[OFR2] lithium hafnium sulfide Li4HfS4 (I-42m): conduction-band effective mass = 0.71 m0
[r2SCAN+rVV10] mercury tin sulfide Hg2Sn3S8 (C2/m): conduction-band effective mass = 0.15 m0
[r²SCAN] Ga4SiGe3P4 (Cm) (remark: doubtful): conduction-band effective mass = 0.28 m0
[r2SCAN+rVV10] SrPbBr4 (C2/m): conduction-band effective mass = 0.64 m0
[r2SCAN+rVV10] CaC2O4·H2O (P21/c): conduction-band effective mass = 5.70 m0
[r²SCAN] Mo2O4(P2O7) (Pnma): conduction-band effective mass = 3.60 m0
[r2SCAN+U] Ni2FeTi3(PO4)6 (R3): conduction-band effective mass = 40.00 m0
[r2SCAN+rVV10] Sn(BF4)I (C2/m): conduction-band effective mass = 1.30 m0
[r2SCAN+SOC] francium scandium silver chloride Fr2ScAgCl6 (Fm-3m) (remark: doubtful): conduction-band effective mass = 1.08 m0
[r2SCAN+rVV10] Na4SrSi2Te6 (C2): conduction-band effective mass = 0.53 m0
[LDA] CdI2Cl (C2): conduction-band effective mass = 0.52 m0
[r2SCAN+rVV10] PtS6Br2 (P-1): conduction-band effective mass = 1.20 m0
[r2SCAN+rVV10] Ba2SiAs2 (P21/c): conduction-band effective mass = 0.47 m0
[sX-LDA] C6H14F2N2O10Sn2 (P-1), at 3 GPa (remark: doubtful): conduction-band effective mass = 1.69 m0
[PBEsol] Ga7AlN8 (Cm): conduction-band effective mass = 0.19 m0
[r2SCAN+rVV10] RbLaTeSe (R3m): conduction-band effective mass = 0.64 m0
[r2SCAN+rVV10] Y3InSe6 (Cmc21): conduction-band effective mass = 0.80 m0
[r2SCAN+rVV10] C14H12N2Se4 (P-1), at 2 GPa: conduction-band effective mass = 0.83 m0
[r2SCAN+rVV10] Cs2SiTeSeS (C2/m): conduction-band effective mass = 1.40 m0
[BLYP] AgLiCdSiS4 (I-4): conduction-band effective mass = 0.25 m0
[rMGGAC] Li6Pb4TaNbN8 (C2): conduction-band effective mass = 0.61 m0
[M11-L] LaAlSe2 (Pm): conduction-band effective mass = 0.57 m0
[r²SCAN] La3AmO7 (Cmcm): conduction-band effective mass = 11.00 m0
[rVV10] palladium(II) selenite (C2/m) (remark: doubtful: differences from other cells or methods may come from unequal k-meshes, smearings or other settings): conduction-band effective mass = 1.30 m0